First-principles data

When Cu2TaO4 (P-1, #2) is calculated with DFT-r2SCAN, the magnetic moment is 0.07 μB per atom.